{"formula": "O6PbTeTi", "sg": "P312", "xc": "MGGAC", "calculated electronic band gap [eV]": 1.9}
{"formula": "Sr2SeF2", "sg": "I4/mmm", "xc": "r2SCAN", "hull distance [meV/atom]": 49, "atomization energy per atom [eV per atom]": 5.02, "D_calc [g/cm³]": 4.71}
{"formula": "P4/nmm SnO(001) on Fm-3m BaO(100)", "xc": "r2SCAN+rVV10", "work of separation W_sep [J/m^2]": 0.282, "shortest distance across the interface [Å]": 3.85, "interface dipole barrier [eV]": 0.453}
{"formula": "monoclinic sodium antimony disulfide", "sg": "C2/c", "case": "Ni_Sb center", "xc": "r2SCAN with HSE06 band edges", "transition level ε(0/−) measured from the VBM [eV]": 0.30, "transition level ε(0/−) measured down from the CBM [eV]": 1.27, "transition level ε(−/3−) measured from the VBM [eV]": 1.34, "transition level ε(−/3−) measured down from the CBM [eV]": 0.23}
{"formula": "CaMg2Cu2Ge2", "sg": "R-3m", "xc": "r2SCAN", "copper 3d occupation number per atom": 9.8, "Cu 3d-band center vs. EF (occupied states) [eV]": -3.44, "germanium 4s occupation number per atom": 1.6, "Ge 4s-band center vs. EF (occupied states) [eV]": -9.06, "germanium 4p occupation number per atom": 4.2, "Ge 4p-band center vs. EF (occupied states) [eV]": -2.96}
{"formula": "SrLa2Cr2O7", "sg": "I4/mmm", "xc": "r2SCAN+U and HSE06", "highest longitudinal-optic (LO) polar mode frequency [1/cm]": 765}
{"formula": "As2CuO7Sr", "sg": "P2_1/c", "xc": "r2SCAN", "hull distance [meV/atom]": 0.0, "atomization energy per atom [eV per atom]": 4.57, "D_calc [g/cm³]": 4.60}
{"formula": "MgAu14Ge", "sg": "Amm2", "xc": "r2SCAN", "PDOS(EF) of gold 5d orbitals per eV per atom of Au": 0.10, "PDOS(EF) of germanium 4s orbitals per eV per atom of Ge": 0.11, "PDOS(EF) of germanium 4p orbitals per eV per atom of Ge": 0.59}
{"formula": "15R-silicon carbide", "sg": "R3m", "case": "Mn_Si center (site 2 of 5), 1 out of 20", "xc": "r2SCAN+rVV10", "net spin magnetization integrated over the cell [μB]": 3, "largest atomic spin magnetic moment [μB]": 2.726}
{"formula": "BaAuZn2Ga", "sg": "I4mm", "xc": "r2SCAN", "ρλ along the worst axis [×10⁻¹⁶ Ω m²]": 23.9}
{"formula": "C10H17N3O5S", "sg": "P21", "xc": "r2SCAN+rVV10", "conduction-band effective mass [m_e]": 11.00}
{"formula": "BaCu2Mg5", "sg": "Immm", "xc": "r2SCAN", "remark": "metallic, and in good metals electrons carry most of the heat", "Pugh's ratio B/G": 2.32, "longitudinal acoustic velocity [km/s]": 4.19, "speed of sound (transverse waves) [km/s]": 2.19, "average acoustic velocity [km/s]": 2.45, "Debye temperature [K]": 254, "minimum lattice thermal conductivity κ_min [W/m·K]": 0.58}
{"formula": "MoO8V2", "sg": "Cmm2", "case": "+1% biaxial strain parallel to (001)", "xc": "PBEsol", "min. optical phonon freq. at Γ (imag. as negative) [1/cm]": -147.0}
{"formula": "ordered Mg0.25Cd0.75Te", "sg": "I-42m", "case": "v_Te^× center, Te-rich growth conditions", "xc": "r2SCAN+rVV10", "E_form [eV]": 3.0}
{"formula": "C16H6CuN8", "sg": "P-1", "xc": "r2SCAN+rVV10", "E_f [eV per atom]": 0.3}
{"formula": "ordered PtSe0.25S0.75", "sg": "P-4m2", "case": "hole-type charge carriers", "xc": "r2SCAN with spin–orbit coupling", "remark": "The undoped crystal's own electrons and holes change the coefficient by 10 μV/K or more up to 10¹⁸ per cm³ at 600 K and up to 10¹⁹ at 900 K, and the second set's often at heavier doping and lower temperature too. Those values hang on the gap, and on giving electrons and holes the same relaxation time. r2SCAN usually makes a gap too narrow. HSE06 gives these bands a gap of 1.44 eV", "max. power factor/τ (T = 300 K) [×10¹⁰ W/(m K² s)]": 20, "max. power factor/τ (T = 600 K) [×10¹⁰ W/(m K² s)]": 58, "max. power factor/τ (T = 900 K) [×10¹⁰ W/(m K² s)]": 92}
{"formula": "AuCa2Cu", "sg": "Fm-3m", "xc": "vdW-DF-cx", "min. optical phonon freq. at Γ (imag. as negative) [1/cm]": 83.74}
{"formula": "Fm-3m CaSe(100) on F-43m GaAs(100), fit 2", "xc": "r2SCAN+rVV10", "work of separation W_sep [J/m^2]": 0.754, "shortest distance across the interface [Å]": 2.75, "interface dipole barrier [eV]": -1.15}
{"formula": "P4_2/mnm SnO2 (100)/P2_1/m HfSe3 (001)", "xc": "r2SCAN+rVV10", "work of separation W_sep [J/m^2]": 0.28, "shortest distance across the interface [Å]": 3.15, "interface dipole barrier [eV]": 0.51}
{"formula": "Ca2Ni", "sg": "Cmcm", "case": "(001) facet, t_film = 7.9 Å", "xc": "LDA", "remark": "doubtful: it includes the strain energy of another functional's geometry", "specific surface energy [J/m^2]": 0.8}
{"formula": "Ag4Pt5Rh", "sg": "P4/mmm", "xc": "MACE-MPA-0 (machine-learned potential)", "remark": "without LO-TO splitting", "highest phonon wavenumber at q = 0 (without LO–TO splitting) [1/cm]": 182}
{"formula": "Ba2PtAu3In4", "sg": "P-4m2", "xc": "r2SCAN", "barium 5p occupation number per atom": 6.0, "Ba 5p-band center vs. EF (occupied states) [eV]": -13.79, "platinum 5d occupation number per atom": 9.2, "Pt 5d-band center vs. EF (occupied states) [eV]": -2.80, "gold 5d occupation number per atom": 9.6, "Au 5d-band center vs. EF (occupied states) [eV]": -4.76}
{"formula": "Ag2InBS4", "sg": "I-4", "case": "(100) surface, 11.1 Å film", "xc": "SevenNet-l3i5 (machine-learned potential)", "specific surface energy [J/m^2]": 0.5}
{"formula": "Ir6ScZr", "sg": "P4/mmm", "xc": "r2SCAN", "elastic stiffness C11 [GPa]": 391, "elastic stiffness C12 [GPa]": 218, "elastic stiffness C13 [GPa]": 220, "elastic stiffness C33 [GPa]": 388, "elastic stiffness C44 [GPa]": 196, "elastic stiffness C66 [GPa]": 196}
{"formula": "wurtzite GaN", "sg": "P63mc", "case": "Ca on Ga's site next to P on N's site", "xc": "HSE06", "remark": "Ca_Ga–P_N(+5) can rearrange into a lower defect; Ca_Ga–P_N(+5) may not be converged; Ca_Ga–P_N can rearrange into a lower defect", "transition level ε(5+/+) measured from the VBM [eV]": 0.48, "transition level ε(5+/+) measured down from the CBM [eV]": 2.72}
{"formula": "BaGeO6Te", "sg": "P-6c2", "xc": "r2SCAN", "min. optical phonon freq. at Γ (imag. as negative) [1/cm]": 55.52, "⟨ε∞⟩": 3.256, "long-wavelength refractive index n∞ averaged over polarisation directions": 1.804, "optical anisotropy Δn (ne − no)": -0.109}
{"formula": "trimanganese silicide", "sg": "Fm-3m", "xc": "r2SCAN+D4", "E_f [eV per atom]": -0.2, "expt.": "formation enthalpy -0.2863 eV/atom (cubic, 298 K)"}
{"formula": "InIrRh6", "sg": "P4/mmm", "case": "[001] axis strained by +3%, remaining dimensions unchanged", "xc": "PBEsol", "reflectance R at λ = 589 nm [%]": 75.99, "refractive index at 589 nm": 2.427, "k (589 nm)": 5.355, "refractive index at 193 nm": 0.962, "k (193 nm)": 1.799}
{"formula": "calcium pyrotantalate", "sg": "C2/m", "case": "v_Ca center, at the chemical potential limit most favorable to the defect", "xc": "r2SCAN with HSE06 band edges", "defect formation energy with EF halfway between the VBM and CBM [eV]": 2.31}
{"formula": "NaNiUS3", "sg": "Cmcm", "xc": "r2SCAN", "PDOS(EF) of nickel 3d orbitals per eV per atom of Ni": 0.51, "PDOS(EF) of uranium 6d orbitals per eV per atom of U": 0.10, "PDOS(EF) of uranium 5f orbitals per eV per atom of U": 0.88, "PDOS(EF) of sulfur 3p orbitals per eV per atom of S": 0.070}
{"formula": "K4MnMo4O15", "sg": "P-3", "case": "300 K", "xc": "r2SCAN+U", "κL [W/m·K]": 0.93, "phonon thermal conductivity of the isotopically pure crystal [W/m·K]": 0.93, "lattice thermal conductivity at a crystallite size of 100 nm [W/m·K]": 0.85, "lattice thermal diffusivity (D_lat) [mm²/s]": 0.46, "volumetric specific heat at constant volume [MJ/(m³ K)]": 2.03, "anharmonic phonon linewidth as a percentage of phonon frequency (weighted by heat capacity)": 4.3}
{"formula": "In2Sn", "sg": "R-3m", "xc": "r2SCAN", "Bader partial charge averaged over In sites [e]": 0.12, "Bader partial charge averaged over Sn sites [e]": -0.24}